CuAuIn2S4 (copper gold indium sulfide) [Fmm2] by DFT (r2SCAN) -> most intense Raman peak 55 cm-1, percentage of the total Raman spectral area in the strongest line 20, Raman efficiency of the strongest peak 5400 ×10⁻⁹ per cm per sr, Raman efficiency (total) 27000 ×10⁻⁹ per cm per sr, orientationally averaged clamped-ion permittivity 7.58
RbAgUTe3 (rubidium silver uranium telluride) [Cmcm] by r2SCAN+rVV10 -> magnitude of the U spin magnetic moment with spin-orbit coupling 2.03 μB
Ga3La on amorphous SiO2 by r2SCAN with HSE06 band edges (remark: a learned potential made the glass; doubtful) -> p-type SBH 5.86 eV
Zr3SiC [Cmcm] by DFT (r2SCAN) -> superconducting critical temperature Tc at μ* = 0.10 0.89 K, superconducting critical temperature Tc at μ* = 0.16 0.11 K